{"compound": "amorphous Zr90Al10 oxynitride with 25% N", "method": "r2SCAN+rVV10", "remark": "a learned potential made the glass", "ρ [g/cm3]": 5.39}
{"compound": "La1 Nb1 O1", "space_group": "P21/m", "method": "r2SCAN", "mass density [g/cm3]": 7.75, "formation energy with respect to competing phases [meV atom⁻¹]": 82, "cohesive energy per atom [eV/atom]": 6.36, "electronic DOS g(E_F) [per eV per atom]": 0.70}
{"compound": "Ge1 Sn3 Zr8", "space_group": "P422", "method": "r2SCAN", "mass density [g/cm3]": 7.213, "⟨d_NN⟩ [angstrom]": 2.880, "unit-cell parameter a [angstrom]": 6.874, "unit-cell parameter c [angstrom]": 5.645, "average distance from the Sn site to its 10 nearest neighbors [angstrom]": 2.956}
{"compound": "Co2 Mg1", "space_group": "Fd-3m", "method": "r2SCAN", "mass density [g/cm3]": 5.94, "formation energy with respect to competing phases [meV atom⁻¹]": 24, "cohesive energy per atom [eV/atom]": 3.70, "electronic DOS g(E_F) [per eV per atom]": 0.67}